Computed values

According to r2SCAN+U, ScVO3 [R-3] has a μ0M of 0.43 T.

At the HISS level, TiNbSb [P4/nmm] shows a density of electronic states g(E) within roughly 0.2 eV on either side of the Fermi level of 0.348 states/eV per atom.

At the HSE06 level, an oxygen divacancy (V_O–V_O) in cuprite (cuprous oxide) shows an ε(−1/0) − Ev of 1.89 eV and an Ec − ε(−1/0) of 0.14 eV.

According to r²SCAN, As1 Fe3 N1 [I4/mcm, no. 140] has a Fermi-level density of states of 0.48 per eV per atom.

According to r2SCAN+rVV10, Cu(111)/β-gallia-type Ga2O3(100) (remark: this method failed a lab check: a work of adhesion's change between two substrates) has a W_sep of 0.800 J/m^2, a work of adhesion (capped at twice the metal surface energy) of 0.800 J/m^2 and a contact angle of 125 °.

According to HSE06, Hf4 N1 O1 [P21/c, no. 14] has a density of electronic states g(E) within roughly 0.4 eV on either side of the Fermi level of 0.326 states/eV per atom.

According to r²SCAN, C1 Hf3 N2 [Immm, no. 71] has an electric field gradient (EFG) Vzz at carbon nuclei of 0.36 ×10²¹ V/m², an asymmetry parameter of the electric field gradient at C of 0.73, an electric field gradient (EFG) Vzz at nitrogen nuclei of -0.43 ×10²¹ V/m², an asymmetry parameter of the electric field gradient at N of 0.39, a N quadrupolar coupling magnitude of 0.212 MHz and a highest ν_NQR(N) of 0.179 MHz.

According to r2SCAN with HSE06 band edges, Li on Cd's site in Cu2CdSnSe2S2 [C2] (in the growth that favours it most) has a formation energy in the 0 charge state with the Fermi level at the valence band maximum of 0.66 eV and a formation energy in the -1 charge state with the Fermi level at the valence band maximum of 0.71 eV.

At the r²SCAN level, Pr2Tl intermetallic [Pmmn, no. 59] shows a pressure derivative of the highest mode frequency of 4.5 cm-1/GPa, a Grüneisen parameter of the highest-frequency mode of 1.70, a min. Grüneisen γ (modes ≥ 50 cm-1) of 0.2 and a bulk modulus of 47 GPa.

At the r²SCAN level, SrRuO3 [Cmmm] shows a Fermi-level density of states of 0.27 per eV per atom.

At the r²SCAN level, the rhodium gallium silicide Rh6Ga5Si [Immm, no. 71] shows a volume-specific absorption cross-section σ_abs/V of a small sphere in H₂O (400–700 nm) of 16 μm²/μm³ and a volume-specific absorption cross-section σ_abs/V of a small sphere in H₂O (700–1350 nm) of 6.7 μm²/μm³.

At the LDA level, B2 O1 Pb1 S5 Zr1 [P1, no. 1] shows a ΔEf of -1.13 eV per atom.

According to r2SCAN with HSE06 band edges, substitutional Sb on the Ge site in Be2 Ge1 P4 Si1 [I-4, no. 82] (defect formation energy minimized over growth conditions) has a formation energy in the +1 charge state with the Fermi level at the valence band maximum of 0.35 eV and a formation energy in the 0 charge state with the Fermi level at the valence band maximum of 1.86 eV.

At the RPBE level, the (20-1) surface of FeCo4Al [C2/m] (slab: large) shows an oxygen adsorption energy calculated with the RPBE functional of -0.43 eV.

According to HSE06, antisite As on the S sublattice in As3 Ga5 S3 [Pmm2, no. 25] (site multiplicity 2, Wyckoff letter h, frac. coords 0.5 0.34 0.27) (remark: further charges may be stable) has an ε(−1/0) − Ev of 0.43 eV and an Ec − ε(−1/0) of 1.28 eV.

According to BEEF-vdW, the hafnium titanium silicide HfTiSi [Ima2, no. 46] has a ΔEf of -0.67 eV per atom.